Calculated properties

formula  space group  theory  result
Al1 Pt3  I4/mcm, #140  HISS  volume of the unit cell (16 atoms) 231.7 Å³
Ac2 Ni1 O6 Pd1  P21/c, #14  r2SCAN+U  volume of the unit cell (Z = 2) 256.4 Å³
Al1 La3 O9 Y2  P3m1, #156  DFT (PBEsol)  volume of the unit cell 209.0 Å³; number of formula units Z 1
CuAlF6  R-3  DFT (r2SCAN)  volume of the unit cell (hexagonal axes, Z = 3) 253.8 Å³
BiSbSe3  Pmn21  BEEF-vdW  volume of the unit cell (Z = 4) 621.3 Å³; volume per atom 31.06 Å³
VMoP2  P-6m2  MACE-MPA-0 (machine-learned potential)  volume of the unit cell 110.7 Å³; number of atoms in the cell 8; volume per atom 13.84 Å³
Bi3 In1 Se3 Te3  R3m, #160  rVV10  volume of the unit cell (hexagonal axes, Z = 3) 963.0 Å³
cubic lanthanum gallium oxide  -  SevenNet-l3i5 (machine-learned potential)  volume of the unit cell (Z = 1) 59.89 Å³
krypton  R-3m, #166  r2SCAN+D3(BJ)  volume of the unit cell (hexagonal axes) 402.6 Å³; number of atoms in the cell 9
Ag2 Cu1  P4/mmm, #123  DFT (PBEsol)  volume of the unit cell (Z = 2) 89.46 Å³
Au2 Ca2 F2 Se1 Te1  P4mm, #99  DFT (r2SCAN)  volume of the unit cell (8 atoms) 155.5 Å³
ordered Mg0.5Hg0.5Se0.5Te0.5  Pmm2, #25  revTPSS  volume of the unit cell (4 atoms) 125.4 Å³; volume per atom 31.34 Å³